DFT results

Formula & Space group & System & Functional & Remark & Result \\
\hline
WMoGe2Si2 & P4/mmm & neutral Si-on-Mo antisite, 24-atom cell & r²SCAN+SOC & - & average DOS within approximately ±0.4 eV of the Fermi level 0.294 states/eV per atom \\
mercury zinc sulfide HgZn$_{3}$S$_{4}$ & P-43m & - & r2SCAN & - & Kurtz–Perry effective second-harmonic generation coefficient d$_{KP}$ 17.4 pm/V; largest nonlinear optical coefficient d with fundamental and second harmonic polarised in the same direction 23.7 pm/V; optical refractive index 2.475; Miller δ 0.129 pm/V \\
CdCl2-type CoCl$_{2}$ & - & - & PBE0 & in its own antiferromagnetic order & net magnetic moment μ 0.0 μB/atom \\
a-(TiO$_{2}$)$_{0.435}$(SiO$_{2}$)$_{0.388}$(Nb$_{2}$O$_{5}$)$_{0.176}$ & - & - & r²SCAN+rVV10 & a learned potential made the glass & ε$_{∞}$ 3.82; static dielectric constant 14.7 \\
strontium bismuth antimonide SrBiSb & Cmcm & - & r²SCAN+rVV10 & - & formation enthalpy -0.8 eV/atom \\
sodium palladium protactinium oxide Na$_{4}$Pd$_{3}$PaO$_{8}$ & C2/m & - & HSE06 & - & largest sphere-integrated O moment magnitude 0.27 Bohr magnetons; largest sphere-integrated Pd moment magnitude 0.19 Bohr magnetons \\
ZnIrTeO6 & P-31c & - & r2SCAN & - & principal EFG component V$_{zz}$ at the Zn site 0.92 ×10²¹ V/m²; (V$_{xx}$ − V$_{yy}$)/V$_{zz}$ at the Zn site 0.14; abs(C$_{Q}$) for Zn 2.72 MHz; maximum zinc nuclear quadrupole resonance (NQR) frequency 0.813 MHz; principal EFG component V$_{zz}$ at the Te site 7.33 ×10²¹ V/m²; (V$_{xx}$ − V$_{yy}$)/V$_{zz}$ at the Te site 0.45 \\
SrCoRuO6 & P312 & (11-22) surface, ending in O over 2 O, from the bulk band edges & HSE06 & - & CBM depth below vacuum 6.0 eV \\
K3Tb2ErS6 & C2/m & - & r²SCAN+rVV10 & - & formation enthalpy -2.2 eV/atom \\
post-perovskite MgGeO3 & Cmcm & - & r2SCAN & - & specific heat at constant volume at 298 K 0.619 J/(g K) \\
MgHgZnS3 & Cm & - & r2SCAN & - & ρ$_{calc}$ 4.739 g/cc; mean nearest-neighbor separation 2.390 Å; unit-cell parameter a 13.25 Å; length of lattice vector b 3.983 Å; unit cell dimension c 5.673 Å; ∠(a, c) of the conventional cell 115.2 ° \\
La6Sn2Te3S & P-1 & Sr substituting for La (next to 2 S, 1 Sn and 3 Te), 1 in 18 & PBEsol & - & average DOS within approximately ±0.4 eV of the Fermi level 0.417 states/eV per atom \\
francium potassium bismuth antimonide Fr$_{4}$K$_{2}$BiSb & P-6m2 & - & r²SCAN+rVV10 & - & m* of holes parallel to the (001) plane 1.8 m0; m$_{h}$* (∥ c) 2.4 m0 \\
MoRh$_{2}$Al intermetallic & P4/mmm & (110) surface plane, 9.9 Å film & PBEsol & - & work function 4.7 eV \\
Al$_{0.1875}$Ga$_{0.8125}$As$_{0.75}$P$_{0.25}$/In$_{0.3125}$Al$_{0.6875}$As$_{0.6875}$P$_{0.3125}$ heterojunction, strained to GaAs (001) & - & - & HSE06 + SOC & - & CBM of the second layer relative to the first layer -0.075 eV; VBM of the first layer relative to the second layer 0.243 eV; theoretical band gap of the first layer 1.731 eV; theoretical band gap of the second layer 1.899 eV \\
BaB$_{2}$Se$_{4}$ & I4/m & - & r2SCAN & - & bulk modulus K 27 GPa \\